Simulation summary

SrAg₂AlS₄ (space group #23) / DFT (r2SCAN) / unscreened free-electron (Drude) plasma energy: 2.09 eV / lowest unscreened intraband plasma energy over electric-field directions: 1.89 eV / lowest plasmon energy: 1.10 eV / width Δ(ħω) of the transparency band above the plasmon: 0.00 eV / percentage of solar radiation absorbed by an opaque slab: 78 % / visible light transmittance of a 10 nm film: 81 %
HfTa2 (space group P63/mmc) / DFT (r2SCAN) / EFG Vzz (Hf): -2.50 ×10²¹ V/m² / quadrupole asymmetry parameter for hafnium: 0.00 / magnitude of the Hf quadrupole coupling constant: 204 MHz / max. NQR freq. (Hf): 43.6 MHz
CoPt8 (space group I4/mmm), at 10 GPa / mBEEF / DOS near EF (about ±0.2 eV): 1.006 states/eV per atom / electron spin polarization in an energy window around EF: -15.21 % / highest spin moment of any atom: 2.297 μ_B
Cs₂CdTiS₄ (space group #70) / r²SCAN+rVV10 / cesium 5p occupation number per atom: 6.0 / cesium 5p band centre (filled states only, valence band top at zero): -7.70 eV / cadmium 4d occupation number per atom: 10 / cadmium 4d band centre (filled states only, valence band top at zero): -7.75 eV / titanium 3d occupation number per atom: 2.7 / sulfur 3p occupation number per atom: 4.9
non-crystalline Sb–Te–Se (33 at.% Sb, 31 at.% Te and 36 at.% Se) / r²SCAN+rVV10 (remark: a learned potential made the glass) / ρ: 5.49 g/cm3
TmOI (space group #129), missing thulium atom / r²SCAN+rVV10 with HSE06 band edges (remark: further charges may be stable; 4f levels left out) / E(3-/2-) - E_VBM: 1.24 eV / E_CBM - E(3-/2-): 3.04 eV
orthorhombic MgSnN₂ / r²SCAN shifted to the HSE06 gap / RI (long-wavelength limit): 2.27 / ε∞: 5.15 / index of refraction at 589 nm: 2.44 / long-wavelength birefringence: 0.038 / birefringence (λ = 589 nm): 0.080 / direct-transition absorption onset at α = 1 × 10⁴ cm⁻¹: 2.34 eV
LaMg₇ (space group #187) / DFT (r2SCAN) / color coordinate L*: 90 / CIELAB red-green coordinate a*: 0.00 / colour coordinate b*: 2 / C* (CIELAB color): 2
Ta₂Si (space group #140) / linear response in r²SCAN / electron-phonon mass enhancement parameter λ at the r2SCAN level: 0.40
AgFeMo2O8 (space group C2/c) / r²SCAN+U / E(VB) − E(VB−1) in the spin channel of the valence-band maximum: 0.00 eV
YbAu (space group #62) / DFT (r2SCAN) / 450 nm reflectance: 48 % / 550 nm reflectance: 60 % / 633 nm reflectance: 67 % / 650 nm reflectance: 67 %
Hf₄N₅ (space group #12) / DFT (r2SCAN) / shear modulus of elasticity: 157 GPa / elastic modulus: 379 GPa
Li4Nb2O5 (space group Cmmm), double counting: following, bands: r2scan, kelvin: 600, wavelength: 633 / r²SCAN+DMFT at 600 K with no U on the anions / energy gap of the paramagnetic phase in the DMFT optical-response calculation: 0.0 eV / DMFT-calculated reflectivity R at λ = 633 nm: 57 % / optical absorption coefficient α at λ = 633 nm (DMFT): 39.5 per μm / optical spectral weight ratio SW_DMFT/SW_band (0.5 eV cutoff): 91 % / DMFT solar absorptance of a flat metal surface: 42 % / T_vis of a 10 nm film from DMFT: 82.7 %
YCuGa₄ (space group #63) / DFT (r2SCAN) / yttrium 4d occupation number per atom: 2.2 / yttrium 4d band centre (filled states only, Fermi level at zero): -2.89 eV / copper 3d occupation number per atom: 9.7 / copper 3d band centre (filled states only, Fermi level at zero): -4.21 eV / gallium 4s occupation number per atom: 1.1 / gallium 4s band centre (filled states only, Fermi level at zero): -6.58 eV
Ca₂RuF₈ (space group #12) / r²SCAN and HSE06 / static dielectric constant κ: 6
RbAg₂PO₄ (space group #121) / DFT (r2SCAN) / rubidium 4p occupation number per atom: 6.0 / rubidium 4p band centre (filled states only, valence band top at zero): -10.06 eV / silver 4d occupation number per atom: 9.9 / silver 4d band centre (filled states only, valence band top at zero): -2.16 eV / phosphorus 3p occupation number per atom: 1.1 / phosphorus 3p band centre (filled states only, valence band top at zero): -6.01 eV